Ga2AgLiS4 (I-4) by r²SCAN -> conventional cell volume 332.4 Å³, number of atoms in the cell 16
SnAu2Cu3 (C2/m) by r²SCAN -> volume of the conventional unit cell (Z = 2) 187.1 Å³, volume per atom 15.60 Å³
SnAuCu (I4/mmm) by PBEsol -> cell volume (Z = 4) 212.8 Å³
Sc2SiGeSe6 (R3) by optPBE-vdW -> volume of the conventional unit cell (hexagonal axes, 30 atoms) 773.7 Å³
Zn2TeO5 (C2/c) by r²SCAN -> conventional cell volume (32 atoms) 357.1 Å³
BiPd4Mg2Sb (R-3m) by r²SCAN -> unit cell volume (hexagonal axes, Z = 3) 426.0 Å³
AgCu2Al5 (Cm) by PBEsol -> volume of the unit cell 235.8 Å³, number of atoms in the cell 16
Rh2IrO6 (P42/mnm) by r²SCAN -> unit cell volume (Z = 2) 188.1 Å³
RuCu3Al6 (P3m1) by HSEsol -> unit cell volume (Z = 1) 146.9 Å³, volume per atom 14.69 Å³
KNaMgCdBi2 (Pmm2) by LDA -> cell volume 176.6 Å³, number of formula units Z 1, volume per atom 29.43 Å³
Hf3ZrTa4Nb4 (Cm) by PET-OMat-S (machine-learned potential) -> unit cell volume (24 atoms) 468.8 Å³
α-Ti (P63/mmc) by PET-OMat-S (machine-learned potential) -> volume of the conventional unit cell (2 atoms) 34.66 Å³, volume per atom 17.33 Å³
Ga2Te3 (Cc) by r²SCAN -> volume of the conventional unit cell (Z = 4) 641.8 Å³
ε-Ti2N by r²SCAN -> volume of the conventional unit cell (6 atoms) 73.62 Å³
Al4MnLa (Pmma) by r²SCAN -> unit-cell volume (Z = 2) 226.7 Å³
HgMgTl2I6 (R3) by r2SCAN+rVV10 -> cell volume V (hexagonal axes) 1175 Å³, number of formula units Z 3, volume per atom 39.17 Å³